First-principles data

optPBE-vdW gives Hg4SeSTe2 (#5) a mixing energy relative to Hg2SeTe and Hg2STe in the I-42d structure of 0.642 meV/atom.